Crystal  Symmetry  System  Method  Remark  Result
Ta3TiW2Pt2  I4mm  -  r²SCAN  -  calculated band gap 0.00 eV
Ca3BiBrCl2  P4/mmm  -  GAM  -  mean electron mass 0.46 m_e
CaY4Pt5  P4/mmm, tetragonal  (101)-oriented surface, 6.8 Å thin film  HSE  -  density of states within about 0.2 eV of the Fermi level 0.378 states/eV per atom
NaErO2  C2/c, monoclinic  C_O defect, frac. coords [0.21, 0.44, 0.21], Wyckoff symbol 8f  HSE  4f levels left out  transition level above valence band (+4/+3) 2.08 eV; transition level below conduction band (+4/+3) 3.79 eV; transition level above valence band (0/-1) 3.52 eV; transition level below conduction band (0/-1) 2.35 eV; transition level above valence band (-1/-2) 4.30 eV; transition level below conduction band (-1/-2) 1.57 eV
InAl4P2As3  I-4m2  neutral P-on-Al antisite (site 2 of 2), 30-atom cell, from the pure elements  GGA-PBEsol  -  defect formation energy 2.71 eV
Mn2Pd9As  P4/mmm, tetragonal  -  r²SCAN  -  field gradient Vzz (Mn) 0.27 ×10²¹ V/m²; field gradient's asymmetry (Mn) 0.00; quadrupole coupling size (Mn) 2.13 MHz; highest NQR line (Mn) 0.638 MHz; field gradient Vzz (As) 1.12 ×10²¹ V/m²; field gradient's asymmetry (As) 0.00
C10H8Br2CdN2  C2/c  -  r²SCAN+rVV10  -  energy of formation -0.14 eV/atom
Ba2Sr2Sb3  C2/m, monoclinic  -  r²SCAN+rVV10  -  shear modulus 14.7 GPa; Young's modulus 37.7 GPa; Poisson ratio 0.28; density 4.77 g/cm³; hydrostatic bulk modulus 27.7 GPa; universal anisotropy index 0.71
perovskite KMgF3  -  H_i defect, under the most favorable growth conditions for the defect  r²SCAN with HSE06 band edges  -  formation energy with Fermi level at valence band top (charge +1) -2.44 eV; formation energy with Fermi level at valence band top (charge 0) 4.01 eV; formation energy with Fermi level at valence band top (charge -1) 10.61 eV
Sr2CuSi  Amm2  -  MACE-MPA-0 (machine-learned potential)  -  lowest optical phonon at the zone centre (negative if imaginary) 78.35 cm⁻¹
BaLaFeTiO6  F-43m, cubic  -  r²SCAN+U  -  Neel temperature 50 K; mean field temperature 68 K; Curie Weiss temperature -89 K; magnon bandwidth 8.1 meV; fastest magnon speed 5.7 km/s
C8H11N9O5  P21/m, monoclinic  -  r²SCAN  -  r2SCAN gap without the coupling 2.20 eV
Sr3YbIrO6  R-3c, rhombohedral  -  r²SCAN shifted to the HSE06 gap  -  refractive index at 589 nm (across c) 1.99; refractive index at 589 nm (along c) 2.52
PdAuSnSb  P3m1, trigonal  -  r²SCAN  metallic, and in good metals electrons carry most of the heat  bulk over shear modulus 3.64; longitudinal sound speed 3.63 km/s; transverse sound speed 1.63 km/s; mean sound speed 1.84 km/s; Debye temperature 196 K; minimum lattice thermal conductivity 0.49 W/(m K)
Ca3CuIn3Sn2  P-62m, hexagonal  -  r²SCAN  -  energy of formation -0.54 eV/atom
Al3PAsSb  C222, orthorhombic  keeping the Ga3PAsSb lattice  mBJ  -  calculated smallest direct gap 1.557 eV